Experimentally, CoO (Fm-3m) has a density of 6.46 g/cm³ and a cohesive energy of 937 kJ/mol (heats of formation). We ran DFT-r2SCAN on rocksalt CoO and found that its density is 6.58 g/cm³, its energy above competing phases is 120 meV/atom and its cohesive energy is 4.86 eV/atom.